Calculated properties

r2SCAN meta-GGA run on BaAg12 (I4/mmm), (100) surface (remark: on the BaAg4 side of (100), O next to Ag and Ba, H to Ag) finished: activation barrier E_a for H₂O(ads) dissociation calculated with the r2SCAN functional = 0.54 eV, r2SCAN dissociative adsorption energy of H₂O (adjacent fragments) = -1.13 eV, r2SCAN TS energy for H₂O dissociation relative to the gas-phase molecule and clean surface = -0.14 eV